cubic ZrHfCaBaO₆ (space group F4̄3m, No. 216) | DFT (r2SCAN) | unit cell volume: 567.9 Å³ | number of atoms in the cell: 40 | volume per atom: 14.20 Å³
hexagonal GaAuSc (space group P6₃mc, No. 186) | DFT (PBE) | unit cell volume: 111.8 Å³ | number of formula units Z: 2 | volume per atom: 18.64 Å³
rhombohedral ZnPb₃STe₃ (space group R3m, No. 160) | r2SCAN0 (remark: doubtful: this method may have relaxed the cell to another structure than the given one) | unit cell volume (hexagonal axes): 746.6 Å³ | number of atoms in the cell: 24
tetragonal AlW₆Nb (space group P4/mmm, No. 123) | DFT (r2SCAN) | unit cell volume: 128.3 Å³ | number of formula units Z: 1 | volume per atom: 16.03 Å³
orthorhombic Cu₄Ni₅CoLa₂ (space group Cmmm, No. 65) | PET-OMat-S (machine-learned potential) | unit cell volume (Z = 2): 354.3 Å³
AlSb (space group F-43m) | PET-MAD-S 1.6 (machine-learned potential) | unit cell volume (8 atoms): 236.5 Å³
CuPt-ordered Ga₀.₅Al₀.₅As | LAK | unit cell volume (hexagonal axes): 292.2 Å³ | number of atoms in the cell: 12
monoclinic titanium trisulfide (TiS₃) (space group P2₁/m, No. 11) | PET-MAD-S 1.6+D3(BJ) (machine-learned potential) | unit cell volume (8 atoms): 147.2 Å³
orthorhombic SnPb₃SeTe₂S (space group Pmm2, No. 25) | DFT (PBEsol) | unit cell volume: 237.7 Å³ | number of formula units Z: 1
orthorhombic GaAu₃La₂ (space group Pmm2, No. 25) | DFT (PBEsol) | unit cell volume: 137.5 Å³ | number of formula units Z: 1
Mn3Si4 (space group I4/mmm) | MACE-MPA-0 (machine-learned potential) | unit cell volume (14 atoms): 154.3 Å³
cubic Al₁₆Ir₇Hf₆ (space group Fm3̄m, No. 225) | DFT (r2SCAN) | unit cell volume (116 atoms): 1832 Å³
orthorhombic Gd₃C (space group Immm, No. 71) | DFT (PBEsol) | unit cell volume: 200.9 Å³ | number of formula units Z: 2
L12 PtNi3 (space group Pm-3m) | DFT (r2SCAN) | unit cell volume (4 atoms): 47.54 Å³
Ga4AlSb2As3 (space group Cm) | DFT (PBE) | unit cell volume: 523.7 Å³ | number of formula units Z: 2
orthorhombic Mn₃GeO₄ (space group Pmn2₁, No. 31) | r2SCAN+U | unit cell volume: 221.1 Å³ | number of atoms in the cell: 16
rhombohedral Al₅Zn₃ (space group R3̄m, No. 166) | WC | unit cell volume (hexagonal axes, Z = 3): 374.7 Å³ | volume per atom: 15.61 Å³
monoclinic TaHoSr₂O₆ (space group P2₁/c, No. 14) | DFT (PBEsol) | unit cell volume: 276.0 Å³ | number of atoms in the cell: 20 | volume per atom: 13.80 Å³
In2AlGaN4 (space group Pm) | DFT-LDA | unit cell volume (8 atoms): 102.4 Å³ | volume per atom: 12.80 Å³
TiTaN2 (space group I41/amd) | DFT (r2SCAN) | unit cell volume (16 atoms): 161.3 Å³
orthorhombic Cd₂ZnBeSeTe₃ (space group Amm2, No. 38) | MACE-MPA-0+D3(BJ) (machine-learned potential) | unit cell volume (Z = 2): 452.3 Å³ | volume per atom: 28.27 Å³
TlAuP2 (space group R3m) | DFT (PBEsol) | unit cell volume (hexagonal axes, 12 atoms): 283.2 Å³ | volume per atom: 23.60 Å³
monoclinic CdSrBaTeO₆ (space group Cm, No. 8) | BLYP | unit cell volume (20 atoms): 308.0 Å³
B3 aluminum phosphide | PBE+D3(BJ) | unit cell volume: 161.9 Å³ | number of atoms in the cell: 8